First-principles data

Q: What does r2SCAN give for Ir₄Zr₃Sc in Pmmm?
A: The elastic constant (C44) is 54.6 GPa, the elastic constant (C55) is 62.6 GPa and the elastic constant (C66) is 62.6 GPa.

Q: What does r2SCAN+rVV10 give for C2H6O2 in P212121?
A: The elastic constant (C44) is 4.2 GPa, the elastic constant (C55) is 12.9 GPa and the elastic constant (C66) is 10.2 GPa.

Q: What does r2SCAN+rVV10 give for Bi₃GeS₆ in Cmc2₁?
A: The elastic constant (C44) is 10.9 GPa, the elastic constant (C55) is 15.0 GPa and the elastic constant (C66) is 16.0 GPa.

Q: What does r2SCAN give for Zn₄Ba₃Si₄ in Immm?
A: The elastic constant (C11) is 122 GPa, the elastic constant (C12) is 29.9 GPa, the elastic constant (C13) is 32.8 GPa, the elastic constant (C22) is 76.5 GPa, the elastic constant (C23) is 33.3 GPa and the elastic constant (C33) is 109 GPa.